The (100) surface of Fe2LaNP (space group Cmcm) (5.6 Å film) was studied in AM05, where its calculated band gap equals 0.00 eV. Within BLYP, ordered LaTa0.5Nb1.5Co2 (space group C222) is found to have a density of states within about 0.2 eV of the Fermi level of 0.666 states/eV per atom. Co6Nb7 (space group R-3m) (at 8 GPa) was studied in DFT (PBEsol), where its density of states within about 0.4 eV of the Fermi level equals 1.023 states/eV per atom. Within r2SCAN meta-GGA, Ge3Ir2Tb3 (space group Cmcm) is found to have a resistivity times mean free path along worst axis of 35.0 ×10⁻¹⁶ Ω m². Within G0W0 with spin-orbit coupling, monoclinic BiO3Sr is found to have a calculated band gap of 1.21 eV. Within r2SCAN+SOC, ordered AuTe0.5S0.5 (space group Cm) (remark: The undoped crystal's own electrons and holes change the coefficient by 10 μV/K or more up to 10²⁰ per cm³ at 300 K, up to 10²¹ at 600 K and up to 10²¹ at 900 K, and the second set's often at heavier doping and lower temperature too. Those values, of which some even have their sign reversed, hang on the overlap, and on giving electrons and holes the same relaxation time. r2SCAN can close a real gap. HSE06 gives these bands no gap) is found to have a undoped Seebeck coefficient (third, 300 K) of 47 μV/K, a undoped Seebeck coefficient (third, 600 K) of 49 μV/K and a undoped Seebeck coefficient (third, 900 K) of 36 μV/K. Within HSE06+SOC, electrons in the conduction band of Ba3O5SSc2 (space group P4/mmm) is found to have a Seebeck coefficient at 900 K (doping 1e+18 per cm³) of -612 μV/K, a Seebeck coefficient at 900 K (doping 1e+19 per cm³) of -415 μV/K, a Seebeck coefficient at 900 K (doping 1e+20 per cm³) of -230 μV/K and a Seebeck coefficient at 900 K (doping 1e+21 per cm³) of -87 μV/K. InLi4Rh (space group P21/m) was studied in r2SCAN meta-GGA, where its volume equals 15.4 Å³ per atom.